Computed values

tetragonal SiS2 (I-42d) by r²SCAN+rVV10 -> formation energy -0.75 eV atom⁻¹; vs experiment: SiS2 (Ibam): formation enthalpy -250.6 kJ/mol (298 K)
monoclinic In2PbBr2I2 (C2/m) by PET-MAD-S 1.6 (machine-learned potential) -> formation energy -0.87 eV atom⁻¹
cubic KSrIrH6 (F-43m) by r²SCAN -> formation energy -0.64 eV atom⁻¹
monoclinic TiVO4(NO3) (P21/m) by r²SCAN+rVV10 -> formation energy -1.94 eV atom⁻¹
orthorhombic Y2MnC4 (Ibam) by r²SCAN -> formation energy -0.36 eV atom⁻¹
orthorhombic Rh5Sn (Cmmm) by HSE06 -> formation energy -0.26 eV atom⁻¹
half-Heusler VCoGe by LAK -> formation energy -0.23 eV atom⁻¹
Zr4N5 (I4/m) by r²SCAN -> formation energy -1.79 eV atom⁻¹
rhombohedral ordered Hg0.8Zn0.2Te (R3m) by r²SCAN+rVV10 -> formation energy -0.22 eV atom⁻¹
orthorhombic Ba4AsBr3 (Cmmm) by r²SCAN+rVV10 -> formation energy -1.89 eV atom⁻¹
Ca2HgO2I2 (C2/m) by GGA-PBEsol -> formation energy -1.87 eV atom⁻¹
hexagonal Sc3SnN2 (P63/mmc) by r²SCAN -> formation energy -1.68 eV atom⁻¹
monoclinic ErRuO4 (P21/c) by r²SCAN -> formation energy -2.34 eV atom⁻¹
Bi2TeSe2 (R3m) by r²SCAN+rVV10 -> formation energy -0.39 eV atom⁻¹; vs experiment: Bi2TeSe2 (R-3m): formation enthalpy -128 kJ/mol
tetragonal CsRbCdCl4 (I4mm) by r²SCAN+rVV10 -> formation energy -1.98 eV atom⁻¹
tetragonal ScAgGa2 (P4/mmm) by rSCAN -> formation energy -0.42 eV atom⁻¹